{"formula": "MnCo2NiAg4O8", "sg": "#10", "xc": "r²SCAN+U", "remark": "the magnetic order is undecided", "total spin moment [μB/formula unit]": 1.00}
{"formula": "Os2Zr", "sg": "#227", "xc": "r²SCAN", "total spin moment [μB/formula unit]": 0.00}
{"formula": "Ir3NdB2", "sg": "#191", "xc": "r²SCAN", "remark": "4f moments left out", "total spin moment [μB/formula unit]": 0.00}
{"formula": "Au3PdH", "sg": "#123", "xc": "GGA-PBEsol", "total spin moment [μB/formula unit]": 0.00}
{"formula": "In2CuGeO6", "sg": "#4", "xc": "r²SCAN", "remark": "the magnetic order is undecided", "total spin moment [μB/formula unit]": 0.33}
{"formula": "Al2Pd5", "sg": "#66", "xc": "r²SCAN", "total spin moment [μB/formula unit]": 0.00}
{"formula": "ZnAgLu2", "sg": "#225", "xc": "r²SCAN", "total spin moment [μB/formula unit]": 0.00}
{"formula": "PdRu2CoGe4", "sg": "#6", "xc": "rMS-RPBEl", "total spin moment [μB/formula unit]": 0.46}
{"formula": "CaAl2O4", "sg": "P21/c", "xc": "HSE", "total spin moment [μB/formula unit]": 0.00}
{"formula": "FePd2Cu", "sg": "I4/mmm", "xc": "TASK", "total spin moment [μB/formula unit]": 3.98}
{"formula": "Mo2Cs3Br9", "sg": "#160", "xc": "r²SCAN", "total spin moment [μB/formula unit]": 0.00}
{"formula": "ZrInAgS4", "sg": "#91", "xc": "r²SCAN+rVV10", "total spin moment [μB/formula unit]": 0.00}
{"formula": "PrTeCl", "sg": "#129", "xc": "mBEEF", "remark": "other calculations of this phase find no net moment", "total spin moment [μB/formula unit]": 2.06}
{"formula": "HgPtBa2", "sg": "#225", "xc": "r²SCAN", "total spin moment [μB/formula unit]": 0.00}
{"formula": "Mn4TbSi2", "sg": "#136", "xc": "r²SCAN", "remark": "4f moments left out", "total spin moment [μB/formula unit]": 0.00}
{"formula": "Fr2TiSi3O9", "sg": "P63/m", "xc": "r²SCANh", "total spin moment [μB/formula unit]": 0.00}
{"formula": "lead diselenide", "sg": "#140", "xc": "r²SCAN+rVV10", "total spin moment [μB/formula unit]": 0.00}
{"formula": "CrRb2CsO3", "sg": "#198", "xc": "PBE+U", "remark": "another spin order may be lower", "total spin moment [μB/formula unit]": 3.00}
{"formula": "NiCuFe2", "sg": "#123", "xc": "GGA-PBE", "total spin moment [μB/formula unit]": 5.97}
{"formula": "Cr5Ga2B3", "sg": "R-3m", "xc": "GGA-PBE", "remark": "another spin order may be lower", "total spin moment [μB/formula unit]": 0.71}
{"formula": "PbAu2C4N4", "sg": "#139", "xc": "r²SCAN+rVV10", "total spin moment [μB/formula unit]": 0.00}
{"formula": "GaCoMnTi", "sg": "#216", "xc": "mTASK", "total spin moment [μB/formula unit]": 4.87}
{"formula": "Ni7O8", "sg": "#225", "xc": "r²SCAN", "total spin moment [μB/formula unit]": 0.00}
{"formula": "Bi3Mg3Ba2", "sg": "#193", "xc": "GGA-PBEsol", "total spin moment [μB/formula unit]": 0.00}
{"formula": "ZnMnY2C", "sg": "#123", "xc": "GAM", "remark": "other calculations of this phase find no net moment", "total spin moment [μB/formula unit]": 3.18}
{"formula": "Ru2LaKO6", "sg": "#123", "xc": "GGA-PBE", "remark": "another spin order may be lower", "total spin moment [μB/formula unit]": 0.94}
{"formula": "Sn5O10P2", "sg": "#5", "xc": "r²SCAN", "total spin moment [μB/formula unit]": 0.00}
{"formula": "A15 SnTa3", "xc": "r²SCAN", "total spin moment [μB/formula unit]": 0.00}
{"formula": "TaCrIr2", "sg": "I4/mmm", "xc": "r²SCAN", "total spin moment [μB/formula unit]": 0.00}
{"formula": "CrAuTe2", "sg": "#166", "xc": "HSE", "remark": "other calculations of this phase find no net moment", "total spin moment [μB/formula unit]": 3.0}
{"formula": "bismuth orthotantalate", "sg": "#15", "xc": "HSE", "total spin moment [μB/formula unit]": 0.00}
{"formula": "BeGa2GeN4", "sg": "Pc", "xc": "r²SCAN", "total spin moment [μB/formula unit]": 0.00}